DFT results

Calculations on TlVCl6 (space group R-3) with r²SCAN+rVV10 shifted to the HSE06 gap yield an ordinary refractive index at 589 nm of 3.08 and an index of refraction along c at a wavelength of 589 nm of 3.46. Calculations on Cu2NiO4 (space group I41/a) with r²SCAN+U shifted to the HSE06 gap yield an ordinary refractive index at 589 nm of 4.11 and an index of refraction along c at a wavelength of 589 nm of 4.45. Calculations on Na3Cr3GeO8 (space group R-3m) with r²SCAN+U shifted to the HSE06 gap yield an ordinary refractive index at 589 nm of 1.97 and an index of refraction along c at a wavelength of 589 nm of 1.80. Calculations on BaBe2(BO3)F3 (space group P63) with r²SCAN shifted to the HSE06 gap yield an ordinary refractive index at 589 nm of 1.56 and an index of refraction along c at a wavelength of 589 nm of 1.51. Calculations on SrSbS2I (space group P21/m) with r²SCAN+rVV10 shifted to the HSE06 gap yield a refractive index at 589 nm nearly normal to the bc plane of 2.29, an index of refraction at 589 nm for light polarized 5° from the c-axis of 2.50 and an index of refraction along b at a wavelength of 589 nm of 3.07. Calculations on TlBiSnS3 (space group P21/m) with r²SCAN shifted to the HSE06 gap+SOC yield an index of refraction along b at a wavelength of 589 nm of 4.38, an index of refraction at 589 nm for light polarized 35° from the c-axis of 4.20 and an index of refraction at 589 nm along a principal axis tilted 30° from a of 4.50. With r²SCAN+rVV10 shifted to the HSE06 gap, we obtain for TlBeCl3 (space group C2/m) an index of refraction at 589 nm along a principal axis tilted 34° from a of 1.92, an index of refraction at 589 nm for light polarized 36° from the c-axis of 1.94 and an index of refraction along b at a wavelength of 589 nm of 1.94. Calculations on FeP2O7 (space group Cc) with r²SCAN+U shifted to the HSE06 gap yield an index of refraction at 589 nm along a principal axis tilted 19° from a of 1.74, an index of refraction at 589 nm for light polarized 37° from the c-axis of 2.19 and an index of refraction along b at a wavelength of 589 nm of 2.66. With r²SCAN+U+rVV10 shifted to the HSE06 gap, we obtain for FePdCl6 (space group C2/c) an index of refraction at 589 nm for light polarized 17° from the c-axis of 2.33, an index of refraction at 589 nm along a principal axis tilted 19° from a of 2.49 and an index of refraction along b at a wavelength of 589 nm of 2.59. With r²SCAN+U shifted to the HSE06 gap, we obtain for LiLa2MoO6 (space group P21/c) a refractive index at 589 nm approximately along c* of 1.91, an index of refraction at 589 nm along a principal axis tilted 9° from a of 2.33 and an index of refraction along b at a wavelength of 589 nm of 2.34. Calculations on LiCuHfSe3 (space group P21/m) with r²SCAN shifted to the HSE06 gap yield an index of refraction at 589 nm for light polarized 33° from the c-axis of 3.01, an index of refraction at 589 nm along a principal axis tilted 48° from a of 3.40 and an index of refraction along b at a wavelength of 589 nm of 3.67. Calculations on PbY2O5 (space group Pbam) with r²SCAN shifted to the HSE06 gap yield a real part of the refractive index for E ∥ a at 589 nm of 2.20, an index of refraction along b at a wavelength of 589 nm of 2.33 and an index of refraction along c at a wavelength of 589 nm of 2.28. Calculations on Rb2WCl4F2 (space group C2/m) with r²SCAN+U+rVV10 shifted to the HSE06 gap yield an index of refraction at 589 nm along a principal axis tilted 49° from a of 1.73, an index of refraction at 589 nm for light polarized 39° from the c-axis of 1.86 and a refractive index at 589 nm nearly normal to the ac plane of 1.90. Calculations on K3La2SmS6 (space group C2/m) with r²SCAN+rVV10 shifted to the HSE06 gap yield an index of refraction at 589 nm for light polarized perpendicular to the ab-plane of 2.15, a real part of the refractive index for E ∥ a at 589 nm of 2.30 and an index of refraction along b at a wavelength of 589 nm of 2.30. Calculations on K2TlLaBr6 (space group R3) with r²SCAN+rVV10 shifted to the HSE06 gap yield an ordinary refractive index at 589 nm of 1.80 and an index of refraction along c at a wavelength of 589 nm of 1.78. Calculations on C13H10N4O (space group P-1) with r²SCAN+rVV10 shifted to the HSE06 gap yield a n (λ = 589 nm, E at 35° to b) of 1.56, an index of refraction at 589 nm along a principal axis tilted 34° from a of 1.96 and an index of refraction at 589 nm for light polarized 22° from the c-axis of 2.10. Calculations on LiSr2TcH6 (space group P-3m1) with r²SCAN shifted to the HSE06 gap yield an ordinary refractive index at 589 nm of 2.32 and an index of refraction along c at a wavelength of 589 nm of 2.23. Calculations on Rb2TbHoTe4 (space group P2/m) with r²SCAN+rVV10 shifted to the HSE06 gap yield an index of refraction at 589 nm for light polarized perpendicular to the ab-plane of 2.58, a real part of the refractive index for E ∥ a at 589 nm of 2.87 and an index of refraction along b at a wavelength of 589 nm of 2.87. With r²SCAN+rVV10 shifted to the HSE06 gap, we obtain for Ba2PdCl6 (space group P21/c) an index of refraction at 589 nm for light polarized 34° from the c-axis of 1.89, an index of refraction along b at a wavelength of 589 nm of 1.92 and an index of refraction at 589 nm along a principal axis tilted 34° from a of 1.96. Calculations on Gd2GeO5 (space group P21/c) with r²SCAN shifted to the HSE06 gap yield an index of refraction at 589 nm for light polarized 28° from the c-axis of 1.93, an index of refraction at 589 nm along a principal axis tilted 43° from a of 1.95 and an index of refraction along b at a wavelength of 589 nm of 1.96. In experiments on Gd2GeO5 (P21/c), the refractive index is 1.941. With r²SCAN+rVV10 shifted to the HSE06 gap, we obtain for CsAuO (space group I4/mmm) an ordinary refractive index at 589 nm of 2.17 and an index of refraction along c at a wavelength of 589 nm of 1.97. With r²SCAN+rVV10 shifted to the HSE06 gap, we obtain for K2CaEuSb2 (space group P-4m2) an ordinary refractive index at 589 nm of 2.63 and an index of refraction along c at a wavelength of 589 nm of 2.48. With r²SCAN+U+rVV10 shifted to the HSE06 gap, we obtain for KAgFeBr5 (space group C2/c) an index of refraction at 589 nm for light polarized 16° from the c-axis of 1.94, a refractive index at 589 nm nearly normal to the bc plane of 2.04 and a n (λ = 589 nm, E at 15° to b) of 2.19. Calculations on K2Na(NH2)3 (space group P42/m) with r²SCAN shifted to the HSE06 gap yield an ordinary refractive index at 589 nm of 1.59 and an index of refraction along c at a wavelength of 589 nm of 1.58.